DFT results

Q: What does r2SCAN give for a neutral Va_P center in MoCoP (space group Pnma) (24-atom cell)?
A: The average outward movement of the atoms coordinating the defect site is -0.077 Å and the largest host-atom relaxation distance is 0.321 Å.

Q: What does r2SCAN give for a neutral Cu-on-P antisite in Cu7P (space group Fm-3m) (32-atom cell)?
A: The average outward movement of the atoms coordinating the defect site is 0.006 Å and the largest host-atom relaxation distance is 0.006 Å.

Task: estimate the HSE06 result for a neutral Va_S center in K₂MoO₃S (space group C2/m) (28-atom cell).
Answer: average outward movement of the atoms coordinating the defect site 0.182 Å and largest host-atom relaxation distance 0.322 Å

Q: What does r2SCAN give for a neutral Va_W center (site 5 of 6) in ordered Hf₀.₅Ti₀.₅W₇ (space group Cmmm) (32-atom cell)?
A: The average outward movement of the atoms coordinating the defect site is -0.033 Å and the largest host-atom relaxation distance is 0.040 Å.